{"formula": "BaAs₂O₆", "sg": "C2/c", "case": "Cr at the As position, site 4e at 0 0.69 0.25", "xc": "HSE06", "(3-/2-) triple acceptor level above the valence band [eV]": 4.85, "(3-/2-) triple acceptor level below the conduction band [eV]": 0.15}
{"formula": "YScO₂(O₂)", "sg": "Cm", "case": "N at the O position, site 2a at 0.78 0 0.66", "xc": "r²SCAN with HSE06 band edges", "(0/+) donor level above the valence band [eV]": 2.03, "(0/+) donor level below the conduction band [eV]": 3.42, "(-/0) acceptor level above the valence band [eV]": 2.49, "(-/0) acceptor level below the conduction band [eV]": 2.96}
{"formula": "Al4SnSe7", "sg": "Pc", "case": "Al on Sn's site", "xc": "DD-RSH-CAM", "(0/+) donor level above the valence band [eV]": 2.22, "(0/+) donor level below the conduction band [eV]": 1.43, "(-/0) acceptor level above the valence band [eV]": 2.42, "(-/0) acceptor level below the conduction band [eV]": 1.23}
{"formula": "smithsonite (ZnCO3)", "sg": "R-3c", "case": "interstitial O", "xc": "HSE06", "remark": "further charges may be stable", "(0/+) donor level above the valence band [eV]": 0.35, "(0/+) donor level below the conduction band [eV]": 5.47, "(2-/0) transition level above the valence band [eV]": 2.79, "(2-/0) transition level below the conduction band [eV]": 3.04}
{"formula": "Mg₂VN₃", "sg": "Cmc2₁", "case": "antisite Mg on the vanadium sublattice", "xc": "r²SCAN with HSE06 band edges", "(3-/2-) triple acceptor level above the valence band [eV]": 2.21, "(3-/2-) triple acceptor level below the conduction band [eV]": 0.85}
{"formula": "ordered GaSb₀.₇₅As₀.₂₅", "sg": "P-43m", "case": "Si at the Ga position", "xc": "r²SCAN+rVV10 with HSE06 band edges", "remark": "further charges may be stable", "(0/+) donor level above the valence band [eV]": 0.46, "(0/+) donor level below the conduction band [eV]": 0.01}
{"formula": "alpha-silicon nitride", "case": "P at the Si position, site 6c at 0.09 0.83 0.29", "xc": "HSE06", "(-/+) transition level above the valence band [eV]": 4.28, "(-/+) transition level below the conduction band [eV]": 1.86}
{"formula": "WO(P₂O₇)", "sg": "C2/m", "case": "Li in an interstitial position", "xc": "DD-RSH-CAM", "remark": "further charges may be stable", "(0/+) donor level above the valence band [eV]": 3.77, "(0/+) donor level below the conduction band [eV]": 1.62}
{"formula": "10H-silicon carbide", "sg": "P3m1", "case": "P at the Si position, site 1c at 2/3 1/3 0.7", "xc": "r²SCAN with HSE06 band edges", "(0/+) donor level above the valence band [eV]": 2.84, "(0/+) donor level below the conduction band [eV]": 0.06, "observed": "SiC (4H, P63mc): defect level below the conduction band 93 meV (for P, donor), defect level below the conduction band 93 meV (for P, 300 K, donor, cubic site)"}
{"formula": "SrGa₂Ge₂O₈", "sg": "P2₁/c", "case": "antisite Ga on the Ge sublattice, site 4e at 0.06 0.08 0.74", "xc": "r²SCAN with HSE06 band edges", "(-/0) acceptor level above the valence band [eV]": 2.06, "(-/0) acceptor level below the conduction band [eV]": 3.09}
{"formula": "LuNbO₄ (lutetium niobate)", "sg": "P2/c", "case": "Lu self-interstitial", "xc": "HSE06", "remark": "further charges may be stable", "(2+/3+) triple donor level above the valence band [eV]": 3.60, "(2+/3+) triple donor level below the conduction band [eV]": 1.37}
{"formula": "YAl₃N₄", "sg": "Cm", "case": "N self-interstitial", "xc": "r²SCAN with HSE06 band edges", "(2+/3+) triple donor level above the valence band [eV]": 0.45, "(2+/3+) triple donor level below the conduction band [eV]": 3.26, "(-/0) acceptor level above the valence band [eV]": 2.03, "(-/0) acceptor level below the conduction band [eV]": 1.68, "(3-/-) transition level above the valence band [eV]": 3.52, "(3-/-) transition level below the conduction band [eV]": 0.19}
{"formula": "Cs₃Pr₂PmS₆", "sg": "C2/m", "case": "Zr at the Pr position", "xc": "r²SCAN+rVV10 with HSE06 band edges", "remark": "further charges may be stable; 4f levels left out", "(0/+) donor level above the valence band [eV]": 2.64, "(0/+) donor level below the conduction band [eV]": 0.36}
{"formula": "chalcopyrite silver indium sulfide", "sg": "I-42d", "case": "F at the S position", "xc": "r²SCAN with HSE06 band edges", "(0/+) donor level above the valence band [eV]": 1.44, "(0/+) donor level below the conduction band [eV]": 0.02}
{"formula": "monoclinic zirconia", "case": "C at the O position complexed with Al at the Zr position", "xc": "r2SCAN", "remark": "the host may rearrange around Al_Zr–C_O(+5); Al_Zr–C_O(+5) may not be converged", "(3+/5+) transition level above the valence band [eV]": 1.43}
{"formula": "defect chalcopyrite zinc gallium selenide", "sg": "I-4", "case": "antisite Se on the Zn sublattice", "xc": "DD-RSH-CAM", "(2-/-) double acceptor level above the valence band [eV]": 2.17, "(2-/-) double acceptor level below the conduction band [eV]": 0.82}
{"formula": "Bi2(SO4)(TeO3)2", "sg": "C2/c", "case": "interstitial H", "xc": "r²SCAN with HSE06 band edges", "(-/+) transition level above the valence band [eV]": 3.32, "(-/+) transition level below the conduction band [eV]": 1.62}
{"formula": "Ba(BF4)2", "sg": "C2/m", "case": "B vacancy", "xc": "r²SCAN with HSE06 band edges", "(0/+) donor level above the valence band [eV]": 2.55, "(0/+) donor level below the conduction band [eV]": 8.08, "(-/0) acceptor level above the valence band [eV]": 3.24, "(-/0) acceptor level below the conduction band [eV]": 7.39, "(2-/-) double acceptor level above the valence band [eV]": 4.27, "(2-/-) double acceptor level below the conduction band [eV]": 6.35}
{"formula": "chalcopyrite CdGeAs2", "sg": "I-42d", "case": "interstitial H", "xc": "r²SCAN+rVV10 with HSE06 band edges", "(0/+) donor level above the valence band [eV]": 0.52, "(0/+) donor level below the conduction band [eV]": 0.00}
{"formula": "CaMg2N2", "sg": "P-3m1", "case": "Ca vacancy", "xc": "HSE06", "remark": "further charges may be stable", "(2-/-) double acceptor level above the valence band [eV]": 0.48, "(2-/-) double acceptor level below the conduction band [eV]": 2.78}
{"formula": "Wadsley–Roth Nb₉O₂₁(PO₄)", "sg": "I-4", "case": "H in an interstitial position", "xc": "HSE06", "remark": "further charges may be stable; By its imaginary polar vibration the perfect crystal would distort at 0 K, and these numbers are for the undistorted form", "(0/+) donor level above the valence band [eV]": 3.69, "(0/+) donor level below the conduction band [eV]": 0.00}
{"formula": "La(CN₂)Cl", "sg": "P2₁/m", "case": "Zr at the La position", "xc": "r²SCAN with HSE06 band edges", "(0/+) donor level above the valence band [eV]": 3.27, "(0/+) donor level below the conduction band [eV]": 1.40, "(-/0) acceptor level above the valence band [eV]": 3.49, "(-/0) acceptor level below the conduction band [eV]": 1.17, "(3-/-) transition level above the valence band [eV]": 3.88, "(3-/-) transition level below the conduction band [eV]": 0.78}
{"formula": "gamma-Ca2SiO4", "sg": "Pnma", "case": "interstitial Si", "xc": "HSE06", "remark": "further charges may be stable", "(2+/4+) transition level above the valence band [eV]": 2.94, "(2+/4+) transition level below the conduction band [eV]": 3.00, "(+/2+) double donor level above the valence band [eV]": 3.55, "(+/2+) double donor level below the conduction band [eV]": 2.40, "(0/+) donor level above the valence band [eV]": 4.76, "(0/+) donor level below the conduction band [eV]": 1.19}
{"formula": "orthorhombic silicon diarsenide", "sg": "Pbam", "case": "Ge at the As position, site 4h at 0.1 0.61 0.5", "xc": "HSE06", "remark": "further charges may be stable", "(-/0) acceptor level above the valence band [eV]": 0.54, "(-/0) acceptor level below the conduction band [eV]": 0.96}